titanium carbide in P6₃mc was studied in PBEsol, where its unit cell volume (Z = 16) equals 351.4 Å³ and its volume per atom equals 10.98 Å³.
Within BLYP, PbPd₃ in Pm3̄m is found to have a unit cell volume of 74.72 Å³ and a number of formula units Z of 1.